DFT results

r2SCAN gives Y₂ScInN₄ (space group P4mm) (+2% biaxial strain in the (001) plane, other dimensions held) a mean distance to the nearest neighbour of 2.286 Å, a shortest distance from Sc to its first shell of neighbours of 2.206 Å and a longest distance from Sc to its first shell of neighbours of 2.437 Å.
r2SCAN gives Sc₄Ir₃ (space group R3̄m) (+1% uniaxial strain along [11-20], other dimensions held) a mean distance to the nearest neighbour of 2.750 Å, a shortest distance from Ir to its first shell of neighbours of 2.740 Å and a longest distance from Ir to its first shell of neighbours of 2.806 Å.
PBEsol predicts that the (100) MnNi₃ surface (space group I4/mmm) (7.0 Å film) has a mean distance to the nearest neighbour of 2.424 Å, a distance between the film's outermost nuclei of 5.502 Å and a shortest distance between two atoms of 2.389 Å.
HSE06+D3 predicts that rhombohedral Bi2Se3 (space group R-3m) (+3% uniaxial strain along [1-100], other dimensions held) has a mean distance to the nearest neighbour of 2.893 Å, a shortest distance from Bi to its first shell of neighbours of 2.845 Å and a longest distance from Bi to its first shell of neighbours of 3.092 Å.